Simulation summary

[r2SCAN+rVV10] Cl6Cs2Ta (space group Fm-3m, No. 225): conduction-band effective mass = 3.80 m_0
[r2SCAN] B4Be3Li6O12 (space group P-1, No. 2): conduction-band effective mass = 0.76 m_0
[r2SCAN] Na4Np3PuS8 (space group R-3m): conduction-band effective mass = 5.50 m_0
[LDA] KCuC2 (space group P4/mmm): conduction-band effective mass = 0.57 m_0
[r2SCAN+rVV10] Cs2Rb2KCuSb2 (space group R-3m): conduction-band effective mass = 0.24 m_0
[vdW-DF3-opt1] AlBaInSe2Te2 (space group Ama2, No. 40): conduction-band effective mass = 0.38 m_0
[TASK] KGaSe2 (space group C2/c): conduction-band effective mass = 1.03 m_0
[r2SCAN] Dy5Ho3N8 (space group R-3m): conduction-band effective mass = 0.18 m_0
[MGGAC] quartz-type germanium(IV) oxide, uniaxial [0001] strain of -2%: conduction-band effective mass = 0.42 m_0
[r2SCAN+rVV10] C22H34Al2N2 (space group P-1, No. 2): conduction-band effective mass = 5.50 m_0
[r2SCAN] BrClH2O2Pb2 (space group Cm, No. 8): conduction-band effective mass = 0.43 m_0
[r2SCAN+rVV10] BaSrSeS (space group R3m): conduction-band effective mass = 0.42 m_0
[r2SCAN+rVV10] Ho2K3Se6Tm (space group C2/m, No. 12): conduction-band effective mass = 0.51 m_0
[HLE17] CdZn5S5Se (space group P3m1): conduction-band effective mass = 0.24 m_0
[mBJ] C7H4F2Se (space group P21/m, No. 11), P = 1 GPa: conduction-band effective mass = 1.35 m_0
[r2SCAN+rVV10] Br8Sr2TlY (space group P2/m, No. 10): conduction-band effective mass = 7.00 m_0
[mBJ] CdMg3O4 (space group C2/m, No. 12): conduction-band effective mass = 0.39 m_0
[PBEsol] SnPb2Mg2Se2Te3 (space group Imm2): conduction-band effective mass = 0.26 m_0
[r2SCAN] CuZrS3 (space group P21/m): conduction-band effective mass = 2.30 m_0
[r2SCAN+D3(BJ)-ATM] CaF6Sr2 (space group Immm, No. 71): conduction-band effective mass = 0.54 m_0
[PBEsol] As2InNaO7 (space group C2, No. 5): conduction-band effective mass = 0.34 m_0
[r2SCAN] Ca3Hf2N6Pu (space group C2/m, No. 12): conduction-band effective mass = 0.34 m_0
[r2SCAN+rVV10] Tl2Y2Te3S (space group P3m1): conduction-band effective mass = 0.65 m_0
[r2SCAN+rVV10] ClCuO2Ra2 (space group R-3m, No. 166): conduction-band effective mass = 0.59 m_0